Computed values

Sr9H14O2 in P-3 by r²SCAN → formation energy per atom -0.99 eV atom⁻¹
ZrTa3C4 in Pm-3m by TM → formation energy per atom -0.78 eV atom⁻¹